{"compound": "CaAg10In2", "space_group": "Fmmm", "method": "r2SCAN", "reflectivity (450 nm) [%]": 75, "reflectivity (550 nm) [%]": 81, "reflectivity (633 nm) [%]": 83, "reflectivity (650 nm) [%]": 83}
{"compound": "monoclinic La₆C₂O₂N", "space_group": "C2/m", "method": "r2SCAN", "ρλ figure of merit along the worst transport axis [×10⁻¹⁶ Ω m²]": 29.8, "transport spin polarisation [%]": -7}
{"compound": "triclinic Zr₂ON₂", "space_group": "P1", "system": "Nb substituting for Zr, site 1a at 0.0 0.49 0.51", "method": "r2SCAN with HSE06 band edges", "remark": "further charges may be stable", "number of unpaired electrons (q = +1)": 0.00, "number of unpaired electrons (q = 0)": 1}
{"compound": "hexagonal Ba₂Au₂SnAs", "space_group": "P6̄m2", "method": "r2SCAN", "imaginary part of the interband dielectric function at 0.5 eV": 8.9, "imaginary part of the interband dielectric function at 0.75 eV": 5.3, "imaginary part of the interband dielectric function at 1 eV": 8.6, "imaginary part of the interband dielectric function at 1.25 eV": 17, "imaginary part of the interband dielectric function at 1.5 eV": 18, "imaginary part of the interband dielectric function at 2 eV": 11}
{"compound": "hexagonal Y₃ZrSb₅", "space_group": "P6₃/mcm", "method": "r2SCAN+rVV10", "ΔEf [eV atom⁻¹]": -1.05}
{"compound": "AcMn3Cr4O12", "space_group": "Im-3", "method": "r2SCAN+U", "energy above the convex hull [meV atom⁻¹]": 0.0, "ρ [g cm⁻³]": 6.37, "energy of formation including the spin-orbit interaction [eV atom⁻¹]": -2.463}
{"compound": "monoclinic Al₂Ge₂O₇", "space_group": "C2/c", "system": "Co substituting for Al", "method": "r2SCAN with HSE06 band edges", "remark": "further charges may be stable", "zero-phonon line (ZPL) for hole capture at q = -1 [eV]": 3.59, "Franck–Condon shift for hole capture at charge -1 [eV]": 0.92, "average vibrational quantum for hole capture by a center of charge -1 [meV]": 86, "Huang–Rhys factor (lower bound) for hole capture in the -1 charge state": 10.6, "classical hole capture barrier (q = -1) [eV]": 1.95, "emission maximum assuming radiative hole capture by a center of charge -1 [eV]": 2.67}
{"compound": "CaAgZn", "space_group": "Imm2", "method": "r2SCAN", "unscreened free-carrier plasma energy ħω_p [eV]": 4.93, "minimum unscreened ħω_p over polarizations [eV]": 4.30, "lowest volume plasmon energy Ep [eV]": 10.51, "localized surface plasmon resonance quality factor −ε1/ε2 at 633 nm": 0.93, "opaque-surface solar absorptance α_sol [%]": 27, "visible light transmission (VLT) through a 10 nm film [%]": 31}
{"compound": "VMo2O6", "space_group": "P42/mnm", "method": "r2SCAN+U", "imaginary part of the interband dielectric function at 3 eV": 2.0, "imaginary part of the interband dielectric function at 5 eV": 4.7}
{"compound": "monoclinic Pt₃Bi₂Te₂", "space_group": "C2/m", "method": "r2SCAN", "CIE L*": 82, "colour parameter a*": 1, "b*": 3, "C* value in CIELAB color space": 4}
{"compound": "trigonal AgMnScCl₆", "space_group": "P3̄1c", "method": "r2SCAN+U shifted to the HSE06 gap", "direct absorption onset at α = 1 μm⁻¹ [eV]": 4.29, "calculated absorption onset energy minus bandgap [eV]": 0.18, "direct absorption onset at α = 10 μm⁻¹ [eV]": 4.49, "coefficient of direct absorption for 589 nm light [per μm]": 0.00, "ideal solar cell efficiency for a 0.5 μm thick absorber with direct absorption only [%]": 0.0}
{"compound": "monoclinic GdAsSO₂", "space_group": "Cm", "method": "r2SCAN", "remark": "doubtful: it includes the strain energy of another functional's geometry", "ΔEf [eV atom⁻¹]": -2.00}
{"compound": "orthorhombic Ba₃Ag₂Au₃", "space_group": "Cmcm", "method": "r2SCAN", "ρλ figure of merit along the worst transport axis [×10⁻¹⁶ Ω m²]": 43.8}
{"compound": "triclinic KNa₂P₃O₉", "space_group": "P1̄", "system": "K on the Na site, site 2i at 0.29 0.22 0.49, in the growth that favours it most", "method": "r2SCAN with HSE06 band edges", "defect formation energy with EF halfway between the VBM and CBM [eV]": 0.32}
{"compound": "beta′-YMg₇", "system": "(010) slab", "method": "r2SCAN", "γ_surf [J/m^2]": 0.63}
{"compound": "Na2CdTe2", "space_group": "Ibam", "method": "HSE06", "calculated min. direct gap [eV]": 2.23}